Simulation summary

According to r2SCAN+rVV10, LiCuO2 (space group C2/c) has a magnetic moment per atom of 0.00 μB per atom.